Calculated properties

Q: What does LDA give for Fe3CoPt8 (space group P2/m) (remark: not the ground state)?
A: The cell volume V is 164.1 Å³ and the number of formula units Z is 1.

Q: What does r²SCAN give for lead titanate (space group Imma)?
A: The cell volume is 243.6 Å³, the number of formula units Z is 4 and the volume per atom is 12.18 Å³.

Q: What does r²SCAN give for HfZr3Tl2C2 (space group P3m1)?
A: The cell volume is 146.9 Å³, the number of formula units Z is 1 and the volume per atom is 18.36 Å³.

Q: What does SevenNet-0 (machine-learned potential) give for Co3Ni4Fe (space group P2/m)?
A: The volume of the conventional unit cell (Z = 1) is 87.22 Å³ and the volume per atom is 10.90 Å³.

Task: estimate the r²SCAN+rVV10 result for Ge4SiSe6 (space group Cc).
Answer: conventional cell volume 1203 Å³ and number of formula units Z 4

Q: What does GGA-PBEsol give for Pd2Ag2Zn (space group I4/mmm)?
A: The conventional cell volume (Z = 2) is 150.2 Å³.

Task: estimate the PET-MAD-S 1.6 (machine-learned potential) result for LaHg2 (space group P6/mmm).
Answer: unit cell volume (Z = 1) 79.58 Å³ and volume per atom 26.53 Å³

Q: What does SevenNet-0 (machine-learned potential) give for Gd3SnC (space group Pm-3m)?
A: The unit cell volume is 121.5 Å³, the number of atoms in the cell is 5 and the volume per atom is 24.29 Å³.